Computed values

At the r²SCAN level, Sc₆GeTe₃S₂ [C2/m, #12] shows an absorptive part ε_2 of the interband dielectric function averaged from 800 to 2500 nm of 9.8.